Calculations on Ba3Fe2O6 in I4/mmm with Boltzmann equation in r2SCAN (remark: without scattering by spins) yield a max-to-min anisotropy ratio of the phonon thermal conductivity at 300 K from r²SCAN BTE calculations of 1.44, a r2SCAN BTE phonon thermal conductivity κph in the direction of poorest heat conduction at 300 K of 3.49 W/(m K) and an avg. lattice thermal conductivity (LTC) at 300 K with the r2SCAN meta-GGA of 4.5 W/(m K).